Computed values

Within PBEsol, PbSi$_{2}$C$_{2}$Sn (Cm, monoclinic) is found to have a unit cell volume of 432.2 Å³, a number of atoms in the cell of 24 and a volume per atom of 18.01 Å³.

CoCr$_{6}$Mo (P$\bar{6}$m2, hexagonal) was studied in PBEsol, where its conventional cell volume (8 atoms) equals 94.32 Å³ and its volume per atom equals 11.79 Å³.

LaCaLiN$_{2}$ (P3m1, trigonal) was studied in PBEsol, where its unit cell volume (Z = 1) equals 77.60 Å³ and its volume per atom equals 15.52 Å³.

filled skutterudite Os$_{4}$CaSb$_{12}$ (Im$\bar{3}$, cubic) was studied in PET-OMAD-S (machine-learned potential), where its unit cell volume equals 808.8 Å³ and its number of atoms in the cell equals 34.

AlCoPr$_{2}$O$_{6}$ (P2$_{1}$/c, monoclinic) was studied in r2SCAN, where its volume of the conventional unit cell equals 215.6 Å³ and its number of formula units Z equals 2.

lanthanum trihydride (Fm$\bar{3}$m, cubic) was studied in SCAN, where its cell volume V (Z = 4) equals 172.5 Å³ and its volume per atom equals 10.78 Å³.

Within PBEsol, TaNb3Pt4 (Fmm2) is found to have a volume of the unit cell of 509.4 Å³ and a number of formula units Z of 4.

Within PBEsol, AlPbLiAs$_{2}$ (Pmmm, orthorhombic) is found to have a unit cell volume (Z = 1) of 128.6 Å³.

Within PET-OMat-S (machine-learned potential), Zn2SnPbSb4 (I-4) is found to have a unit cell volume (Z = 2) of 535.9 Å³.

Within SevenNet-0 (machine-learned potential), PtPdGeSi (Pm, monoclinic) is found to have a cell volume V of 128.0 Å³ and a number of formula units Z of 2.

Al$_{8}$MoTi$_{3}$ (Amm2, orthorhombic) was studied in EAM (force field), where its unit cell volume (24 atoms) equals 409.5 Å³ and its volume per atom equals 17.06 Å³.

Within r2SCAN, Ba12Au6Zn (Im-3) is found to have a conventional cell volume (Z = 2) of 1596 Å³.

Within r2SCAN+rVV10, ZnBe3Te4 (P63mc) is found to have a cell volume of 382.1 Å³ and a number of formula units Z of 2.

dibarium silicide (Pnma, orthorhombic) was studied in PBEsol, where its unit cell volume equals 434.8 Å³, its number of atoms in the cell equals 12 and its volume per atom equals 36.23 Å³.

Within r2SCAN+rVV10, paraelectric tin thiohypodiphosphate is found to have a conventional cell volume of 459.4 Å³ and a number of atoms in the cell of 20.

Within optB86b-vdW, PbCa$_{2}$Sb$_{2}$ (Immm, orthorhombic) is found to have a cell volume (Z = 2) of 298.8 Å³.